First-principles data

formula  symmetry  system  functional  result
tetragonal Ga4 Ge1 Sb2 Te1  I4̄2m, #121  substitutional Mg impurity at the Ga site (Mg_Ga)  HSE06 hybrid DFT  acceptor ionization energy (0/−1) 0.01 eV; (0/−1) defect level below the bottom of the conduction band 0.90 eV
Co2VSi  P63/mmc  double counting: fixed, bands: r2scan, kelvin: 600  r2SCAN+DMFT at 600 K with a fixed double counting  percentage of magnetic-ion-derived states at the poorer edge of the DMFT gap Eg, reported as 0 if Eg is zero or set by a wide band 0.00 %
tetragonal Ni1 Rh1 Ti2  P4/mmm, #123  -  HSE06 hybrid DFT  atomic volume 13.9 Å³/atom
monoclinic C10 Cl8  P2₁/c, #14  vacancy on the C sublattice (V_C), position 4e, fractional coordinates 0.34, 0.06, 0.3, with the crystal's decomposition phases as atomic reservoirs  r2SCAN+rVV10 with HSE06 band edges  formation energy with the Fermi level at midgap 1.44 eV